Computed values

Calculations on orthorhombic Cu₂Si (Immm, No. 71) with N12 yield a unit cell volume (Z = 2) of 72.57 Å³ and a volume per atom of 12.09 Å³. Calculations on monoclinic GaIn₃AsSb₃ (Cm, No. 8) with PET-MAD-S 1.6 (machine-learned potential) yield a unit cell volume (16 atoms) of 508.9 Å³ and a volume per atom of 31.81 Å³. With OFR2, we obtain for ScTi2Si2 (P4/mbm) a unit cell volume (Z = 2) of 160.4 Å³. Calculations on cotunnite-type BaH₂ with PET-OMat (a learned potential that was trained on PBE), at its own relaxed structure and not DFT's yield a unit cell volume of 225.4 Å³, a number of atoms in the cell of 12 and a volume per atom of 18.78 Å³. Calculations on orthorhombic AgPtPdSc (Pmmm, No. 47) with r²SCAN yield a unit cell volume of 65.16 Å³ and a number of atoms in the cell of 4. Calculations on tetragonal NiTc (P4/mmm, No. 123) with GGA-PBEsol yield a unit cell volume (2 atoms) of 24.25 Å³ and a volume per atom of 12.13 Å³. Calculations on tetragonal Sn₂Mn₂Lu (I4/mmm, No. 139) with GGA-PBEsol (remark: not the ground state) yield a unit cell volume (Z = 2) of 193.1 Å³. Calculations on InGa3Se3S (P3m1) with r²SCAN+D3(BJ) yield a unit cell volume of 199.2 Å³ and a number of atoms in the cell of 8. Calculations on rock-salt CsH (Fm3̄m, No. 225) with GGA-PBEsol yield a unit cell volume of 245.2 Å³, a number of formula units Z of 4 and a volume per atom of 30.66 Å³. With GGA-PBEsol, we obtain for rhombohedral Al₇P₂N₃Sb₂ (R3m, No. 160) a unit cell volume (hexagonal axes) of 688.5 Å³ and a number of atoms in the cell of 42. Calculations on tetragonal ReTi₅Si₄ (P4/m, No. 83) with r²SCAN yield a unit cell volume (10 atoms) of 146.5 Å³. With r²SCAN+rVV10, we obtain for triclinic Hf₃Cl₁₀ (P1̄, No. 2) a unit cell volume (13 atoms) of 366.5 Å³. Calculations on tetragonal AlAu₆Co (P4/mmm, No. 123) with EAM (force field) (remark: not the ground state) yield a unit cell volume (Z = 1) of 129.9 Å³ and a volume per atom of 16.23 Å³. With SevenNet-l3i5 (machine-learned potential), we obtain for rhombohedral Ga₂In₂STe₃ (R3m, No. 160) a unit cell volume (hexagonal axes, 24 atoms) of 643.0 Å³ and a volume per atom of 26.79 Å³. Calculations on hexagonal Ti₂Zr (P6/mmm, No. 191) with r²SCAN yield a unit cell volume of 58.86 Å³ and a number of formula units Z of 1. With SevenNet-0 (machine-learned potential), we obtain for orthorhombic CoTaTi₂ (Ama2, No. 40) a unit cell volume (Z = 4) of 242.9 Å³. With MACE-MPA-0 (machine-learned potential), we obtain for rhombohedral LiScS₂ (R3m, No. 160) a unit cell volume (hexagonal axes) of 243.4 Å³ and a number of atoms in the cell of 12. Calculations on trigonal Al₄PAs₂Sb (P3m1, No. 156) with GGA-PBE yield a unit cell volume of 195.1 Å³ and a number of formula units Z of 1. Calculations on tetragonal SnCdP₂ (P4̄m2, No. 115) with GGA-PBEsol (remark: doubtful: it relaxed to a cell whose proportions differ from the given one's by over 8%) yield a unit cell volume (4 atoms) of 100.3 Å³. Calculations on tetragonal Ti₅Ba₂O₉ (P4/mmm, No. 123) with r²SCAN yield a unit cell volume (Z = 1) of 197.0 Å³. With GGA-PBEsol, we obtain for cubic Pb₃CdCs₄Br₁₂ (Im3̄m, No. 229) a unit cell volume of 1542 Å³ and a number of formula units Z of 2. With MACE-MPA-0 (machine-learned potential), we obtain for orthorhombic PbAl₂SrO₆ (Imm2, No. 44) a unit cell volume (Z = 2) of 222.5 Å³ and a volume per atom of 11.12 Å³. Calculations on rhombohedral Rh₃Ti₄ (R3̄, No. 148) with r²SCAN yield a unit cell volume (hexagonal axes) of 622.4 Å³, a number of atoms in the cell of 42 and a volume per atom of 14.82 Å³. With PBEsol+U, we obtain for ZnCd2Se3 (P3m1) a unit cell volume of 313.4 Å³ and a number of atoms in the cell of 12. With PET-OMAD-S (machine-learned potential), we obtain for monoclinic AlInCu₂O₄ (C2/m, No. 12) a unit cell volume of 188.2 Å³, a number of formula units Z of 2 and a volume per atom of 11.77 Å³. Calculations on Fe4HfSi3 (P4/mmm) with r²SCAN yield a unit cell volume (Z = 1) of 90.98 Å³ and a volume per atom of 11.37 Å³. With r²SCAN+rVV10, we obtain for Pd3InAs3 (Pca21) a unit cell volume of 1001 Å³ and a number of formula units Z of 8. Calculations on cubic CoZn₃S₄ (P4̄3m, No. 215) with r²SCAN yield a unit cell volume of 154.7 Å³ and a number of formula units Z of 1. With r²SCAN+U, we obtain for BaMoO3 (P4/mbm) a unit cell volume (10 atoms) of 136.4 Å³. Calculations on triclinic Ga₁₁ScGe₆O₃₀ (P1, No. 1) with GGA-PBEsol (remark: doubtful: the cell isn't fully relaxed) yield a unit cell volume (Z = 1) of 538.2 Å³ and a volume per atom of 11.21 Å³. With GGA-PBEsol, we obtain for orthorhombic NbCr₂TiO₈ (Cmmm, No. 65) a unit cell volume of 245.4 Å³ and a number of atoms in the cell of 24. Calculations on rhombohedral GaIn₃N₄ (R3m, No. 160) with GGA-PBEsol yield a unit cell volume (hexagonal axes, 24 atoms) of 347.0 Å³ and a volume per atom of 14.46 Å³.